Simulation summary

[PBEsol+DMFT] intermetallic Ru2Ir2Co (No. 160) (remark: doubtful: differences from other cells or methods may come from unequal k-meshes, smearings or other settings): mass enhancement of the quasiparticles = 1.466